Calculated properties

With r²SCAN shifted to the HSE06 gap, we obtain for monoclinic FrGaH<sub>3</sub> (C2/m, monoclinic) an index of refraction at 589 nm for light polarized 29° from the c-axis of 1.84, a n (E ∥ b, λ = 589 nm) of 1.89 and a refractive index at 589 nm in a direction 21° from the a axis of 1.98.
Calculations on LaGaTe2 (P21/m) with r²SCAN+rVV10 shifted to the HSE06 gap yield a n (E ∥ b, λ = 589 nm) of 4.27, an index of refraction at 589 nm for light polarized 3° from the c-axis of 4.53 and an index of refraction at 589 nm approximately perpendicular to the bc-plane of 4.92.
With r²SCAN+rVV10 shifted to the HSE06 gap, we obtain for triclinic C<sub>10</sub>H<sub>14</sub>Cl<sub>2</sub>N<sub>8</sub>O<sub>3</sub> (P-1, triclinic) a refractive index at 589 nm in a direction 41° from the a axis of 1.48, an index of refraction at 589 nm for light polarized 35° from the c-axis of 1.82 and a principal refractive index at 589 nm (48° from b) of 1.92.
With r²SCAN shifted to the HSE06 gap, we obtain for KAlF4 (P4/mmm) a refractive index at 589 nm (E ⊥ c) of 1.38 and a c-axis refractive index at 589 nm of 1.37.
With r²SCAN+rVV10 shifted to the HSE06 gap, we obtain for trigonal Rb<sub>2</sub>Y<sub>2</sub>SeS<sub>3</sub> (P3m1, trigonal) a refractive index at 589 nm (E ⊥ c) of 2.31 and a c-axis refractive index at 589 nm of 2.20.
With r²SCAN+rVV10 shifted to the HSE06 gap, we obtain for triclinic C<sub>14</sub>H<sub>40</sub>N<sub>6</sub>O<sub>16</sub> (P-1, triclinic) a principal refractive index at 589 nm (54° from b) of 1.50, an index of refraction at 589 nm for light polarized 40° from the c-axis of 1.57 and a refractive index at 589 nm in a direction 14° from the a axis of 1.64.
With r²SCAN shifted to the HSE06 gap, we obtain for CsBe2GaF8 (R-3m) a refractive index at 589 nm (E ⊥ c) of 1.37 and a c-axis refractive index at 589 nm of 1.38.
With r²SCAN+rVV10 shifted to the HSE06 gap, we obtain for Rb2NbSBr5 (I4mm) a refractive index at 589 nm (E ⊥ c) of 2.24 and a c-axis refractive index at 589 nm of 2.31.
With r²SCAN shifted to the HSE06 gap, we obtain for LiTlZnS2 (I-4m2) a refractive index at 589 nm (E ⊥ c) of 2.68 and a c-axis refractive index at 589 nm of 2.69.
With r²SCAN+U shifted to the HSE06 gap, we obtain for tetragonal HfGeVO<sub>6</sub> (P4<sub>2</sub>nm, tetragonal) a refractive index at 589 nm (E ⊥ c) of 2.24 and a c-axis refractive index at 589 nm of 2.30.
With r²SCAN+rVV10 shifted to the HSE06 gap, we obtain for hexagonal SbPoCl (P6<sub>3</sub>mc, hexagonal) a refractive index at 589 nm (E ⊥ c) of 4.85 and a c-axis refractive index at 589 nm of 3.71.
Calculations on triclinic Cu<sub>4</sub>NiSi<sub>2</sub>S<sub>7</sub> (P1, triclinic) with r²SCAN shifted to the HSE06 gap yield a principal refractive index at 589 nm (40° from b) of 3.13, a refractive index at 589 nm in a direction 19° from the a axis of 3.48 and an index of refraction at 589 nm for light polarized 33° from the c-axis of 3.82.
Calculations on MnRhGeO6 (P42nm) with r²SCAN+U shifted to the HSE06 gap yield a refractive index at 589 nm (E ⊥ c) of 2.35 and a c-axis refractive index at 589 nm of 1.59.
With r²SCAN+rVV10 shifted to the HSE06 gap, we obtain for rhombohedral CsPuS<sub>2</sub> (R-3m, rhombohedral) a refractive index at 589 nm (E ⊥ c) of 2.73 and a c-axis refractive index at 589 nm of 2.22.
Calculations on hexagonal strontium chloride hydroxide (P6<sub>3</sub>mc, hexagonal) with r²SCAN shifted to the HSE06 gap yield a refractive index at 589 nm (E ⊥ c) of 1.65 and a c-axis refractive index at 589 nm of 1.64.
With r²SCAN+rVV10 shifted to the HSE06 gap, we obtain for C11H12Cl2N2OS (P-1) a principal refractive index at 589 nm (43° from b) of 1.75, a principal refractive index at 589 nm (54° from b) of 1.77 and an index of refraction at 589 nm for light polarized 44° from the c-axis of 1.92.
Calculations on trigonal BiScV<sub>2</sub>O<sub>8</sub> (P-3m1, trigonal) with r²SCAN shifted to the HSE06 gap+SOC yield a refractive index at 589 nm (E ⊥ c) of 2.18 and a c-axis refractive index at 589 nm of 2.27.
Calculations on Na4Ac3SbS8 (R-3m) with r²SCAN+rVV10 shifted to the HSE06 gap yield a refractive index at 589 nm (E ⊥ c) of 2.69 and a c-axis refractive index at 589 nm of 2.47.
With r²SCAN shifted to the HSE06 gap, we obtain for triclinic LiAg<sub>2</sub>PdCl<sub>6</sub> (P1, triclinic) a c-axis refractive index at 589 nm of 1.97, a principal refractive index at 589 nm (44° from b) of 2.22 and a refractive index at 589 nm in a direction 45° from the a axis of 2.29.
With r²SCAN shifted to the HSE06 gap, we obtain for orthorhombic K<sub>3</sub>TaO<sub>4</sub> (Fmm2, orthorhombic) a n (E ∥ a, λ = 589 nm) of 1.69, a n (E ∥ b, λ = 589 nm) of 1.71 and a c-axis refractive index at 589 nm of 1.69.
With r²SCAN shifted to the HSE06 gap, we obtain for rhombohedral LiGdSeS (R3m, rhombohedral) a refractive index at 589 nm (E ⊥ c) of 2.65 and a c-axis refractive index at 589 nm of 2.51.
Calculations on Ag2HgI4 (I-4) with r²SCAN shifted to the HSE06 gap+SOC yield a refractive index at 589 nm (E ⊥ c) of 2.58 and a c-axis refractive index at 589 nm of 2.60.
Calculations on TiTa(PO4)3 (R3c) with r²SCAN shifted to the HSE06 gap yield a refractive index at 589 nm (E ⊥ c) of 1.81 and a c-axis refractive index at 589 nm of 1.79.
With r²SCAN shifted to the HSE06 gap, we obtain for orthorhombic NaAgMoO<sub>4</sub> (Pnma, orthorhombic) a n (E ∥ a, λ = 589 nm) of 2.00, a n (E ∥ b, λ = 589 nm) of 2.10 and a c-axis refractive index at 589 nm of 2.03.